With mBEEF, we obtain for the zirconium tantalum silicide Zr2TaSi2 [#127] a cell volume V of 173.0 Å³ and a number of formula units Z of 2.